Crystal & Space group & Case & Functional & Remark & Result & experiment \\
\hline
Ti$_{3}$C$_{2}$N & No. 164 & - & r2SCAN & - & net magnetic moment μ 0.00 μB per atom & - \\
a-Hf$_{0.86}$Ti$_{0.14}$O$_{2}$ & - & - & r²SCAN+rVV10 & a learned potential made the glass; this method failed its lab check; its conductivities tend to be low & vibrational thermal conductivity at 100 K in the Allen–Feldman model 0.412 W/m-K; vibrational thermal conductivity at 150 K in the Allen–Feldman model 0.579 W/m-K; vibrational thermal conductivity at 200 K in the Allen–Feldman model 0.709 W/m-K; vibrational thermal conductivity at 250 K in the Allen–Feldman model 0.805 W/m-K; vibrational thermal conductivity at 400 K in the Allen–Feldman model 0.961 W/m-K; vibrational thermal conductivity at 500 K in the Allen–Feldman model 1.01 W/m-K & - \\
a-Zn$_{0.5}$Sn$_{0.38}$Ga$_{0.12}$O$_{1.44}$ & - & - & r²SCAN+rVV10 & a learned potential made the glass & amorphous limit of thermal conductivity (Cahill–Pohl) at 300 K 0.99 W/m-K; high-temperature minimum thermal conductivity (Cahill model) 1.1 W/m-K; longitudinal sound speed c$_{L}$ 5.30 km s⁻¹; transverse sound velocity v$_{t}$ 2.68 km s⁻¹ & - \\
Ge$_{3}$MoN$_{4}$ & No. 5 & - & r2SCAN & - & E$_{form}$ -0.23 eV atom⁻¹ & - \\
CdCN2 & R-3m & - & r2SCAN & - & frequency of the highest polar LO mode 2218 cm^-1 & - \\
VWB$_{4}$ & No. 51 & superlattice with 2/2 periodicity & PBEsol & - & D(E) averaged from about 0.4 eV below to about 0.4 eV above E$_{F}$ 0.449 states/eV per atom; Hill shear modulus 191.3 GPa; Hill Young's modulus E$_{H}$ 478.5 GPa; Poisson's ratio (Voigt–Reuss–Hill average) 0.251; polycrystalline longitudinal sound velocity 7.833 km s⁻¹; v$_{t}$ (polycrystal) 4.518 km s⁻¹ & - \\
Ba3Ho4O9 & R32 & - & HSE06 & 4f levels left out & computed energy gap 4.74 eV & - \\
AlInP$_{2}$(100) [zincblende (110)]/IrP$_{3}$(110) & - & - & r²SCAN+rVV10 & - & work of separation (WoS) 2.03 J/m^2; shortest film–substrate distance 2.18 angstrom; interfacial dipole 0.34 eV & - \\
TaSi2 on BP(001) & - & - & r2SCAN & - & γ$_{int}$ 1.92 J/m^2 & - \\
VAu2 on AlGaN2(000-1) & - & - & r²SCAN with HSE06 band edges & this method failed its lab check & Schottky barrier to the conduction band 2.60 eV; Schottky barrier to the valence band 1.59 eV & - \\
CsTc$_{2}$F$_{11}$ & No. 72 & - & r2SCAN & - & T$_{MFA}$ 83 K; paramagnetic Curie–Weiss temperature -70 K; spin wave (SW) bandwidth W$_{SW}$ 12 meV; fastest spin-wave speed 4.3 km s⁻¹ & - \\
Sb$_{3}$Se$_{4}$ & No. 12 & - & r²SCAN+rVV10 & - & average QTAIM charge of Sb 0.85 e; average QTAIM charge of Se -0.64 e & - \\
orthorhombic CsCaI$_{3}$(100) surface & - & terminated by 2 I over Cs & r²SCAN+rVV10 & - & specific surface energy 0.27 J/m^2 & - \\
Sc$_{2}$Ir$_{5}$GeB$_{2}$ & No. 127 & - & r2SCAN & - & reflectivity (450 nm) 50 %; reflectivity (550 nm) 50 %; reflectivity (633 nm) 45 %; reflectivity (650 nm) 44 % & - \\
L21 Ru$_{2}$TiSi & - & electron carriers & r²SCAN + SOC & The undoped crystal's own electrons and holes change the coefficient by 10 μV/K or more up to 10¹⁹ per cm³ at 300 K, up to 10²⁰ at 600 K and up to 10²⁰ at 900 K, and the second set's often at heavier doping and lower temperature too. Those values, of which some even have their sign reversed, hang on the gap, and on giving electrons and holes the same relaxation time. HSE06 gives these bands a gap of 0.71 eV & peak τ-scaled power factor σS²/τ at 300 K 8.2 ×10¹⁰ W/(m K² s); peak τ-scaled power factor σS²/τ at 600 K 21 ×10¹⁰ W/(m K² s); peak τ-scaled power factor σS²/τ at 900 K 44 ×10¹⁰ W/(m K² s) & - \\
La$_{2}$OSe$_{2}$ & No. 72 & - & r2SCAN & - & effective electron mass in the c direction 0.36 m0; electron effective mass along [010] 0.38 m0; a-axis electron effective mass 0.83 m0 & - \\
SrPd$_{8}$Zn$_{4}$ & No. 139 & - & r2SCAN & - & mean imaginary part of the interband dielectric function from 800 to 2500 nm 32 & - \\
rhombohedral Ga$_{2}$O$_{3}$(0001)/ZnGeO$_{3}$(0001) stack & - & - & r²SCAN+rVV10 with HSE06 band edges & - & valence band offset of Ga$_{2}$O$_{3}$ with respect to ZnGeO$_{3}$ 0.409 eV; conduction band offset of Ga$_{2}$O$_{3}$ with respect to ZnGeO$_{3}$ 0.580 eV & - \\
MgAl$_{2}$SiN$_{4}$ & No. 121 & vacancy on the Mg sublattice & r²SCAN with HSE06 band edges & further charges may be stable & spectral width of the emission at T = 300 K (e⁻ capture, initial q = -1) 0.61 eV & - \\
SrAl2O4 & C2 & - & r2SCAN & - & high-frequency dielectric constant ε$_{∞}$ 2.75; vibrational part of the static dielectric constant 7.97; optical refractive index 1.66; double refraction 0.021; sub-gap reflectivity R 0.061; electronic polarizability α$_{e}$ 8.49 Å³ per formula unit & SrAl2O4 (P21): refractive index 1.649 (at 589 nm, least principal value) \\
Ca$_{2}$CuN$_{2}$ & No. 139 & - & r2SCAN & - & ρ 3.70 g cm⁻³ & - \\
YInGaN3 & P21 & (001) surface, 10.6 Å film & PET-OMat-S+D3(BJ) (machine-learned potential) & - & specific surface energy 1.62 J/m^2 & - \\
La$_{5}$PdSn$_{2}$ & No. 55 & - & r2SCAN & - & N(E$_{F}$) 0.75 per eV per atom & - \\
LaCu2 & I41/amd & - & r2SCAN & - & interband contribution to ε$_{2}$ at 0.5 eV 86; interband contribution to ε$_{2}$ at 0.75 eV 54; interband contribution to ε$_{2}$ at 1 eV 35; interband contribution to ε$_{2}$ at 1.25 eV 29; interband contribution to ε$_{2}$ at 1.5 eV 27; interband contribution to ε$_{2}$ at 2 eV 13 & - \\
Cu$_{2}$NiGeO$_{4}$ & No. 10 & - & r²SCAN+U & - & E above hull 6 meV per atom; ρ 6.21 g cm⁻³ & - \\
Mn$_{2}$FeRu & No. 139 & - & r²SCAN + SOC & - & μ$_{orb}$ of Fe (spins ∥ a) 0.057 Bohr magnetons & - \\
Y$_{2}$CuAgSn & No. 6 & - & SevenNet-0 (machine-learned potential) & - & mean atomic volume 22.7 A^3/atom & - \\
AgAu$_{9}$In$_{2}$ & No. 123 & - & r2SCAN & - & density of states at the Fermi level with spin-orbit coupling 0.29 per eV per atom & - \\
sinoite (Si$_{2}$N$_{2}$O) & - & C-B pair ($\mathrm{C_{N}}$–$\mathrm{B_{Si}}$) & HSE06 & B_Si–C_N can rearrange into a lower defect & metastable (+1/0) CTL above the VBM 1.00 eV; metastable (+1/0) CTL below the CBM 5.61 eV & - \\
cubic perovskite SrSiO$_{3}$ & - & La substitutional on Sr, defect formation energy minimized over growth conditions & r²SCAN with HSE06 band edges & - & charge-state +1 formation energy (E$_{F}$ at the VB maximum) -3.50 eV; charge-state 0 formation energy (E$_{F}$ at the VB maximum) 1.20 eV & - \\
Sr$_{4}$Sb$_{2}$O$_{9}$ & No. 14 & start: r²SCAN & G₀W₀@r²SCAN & - & minimum direct G0W0 band gap (r2SCAN starting point) 4.03 eV; difference between the direct and fundamental band gaps (G0W0 from r2SCAN) 0.12 eV & - \\
NiAsO$_{4}$ & No. 109 & at 300 kelvin & r²SCAN+U & - & intragranular κ$_{lat}$ along the a axis (grain size 100 nm) 7.7 W/m-K; lattice thermal conductivity κ$_{L}$ of an individual 100 nm crystallite along the b axis 7.7 W/m-K; c-axis κ$_{ph}$ within one 100 nm crystallite 15 W/m-K & - \\